Formula	Symmetry	Theory	Result
NiSbSe	Pmn21	r2SCAN	net spin moment (with spin-orbit coupling) 0.05 μB per formula unit
SrVHO2	P4/mmm	r2SCAN	rms displacement along one axis at 0 K (Sr) 0.039 Å; rms displacement along one axis at 0 K (V) 0.037 Å; rms displacement along one axis at 0 K (O) 0.057 Å; rms displacement along one axis at 0 K (H) 0.137 Å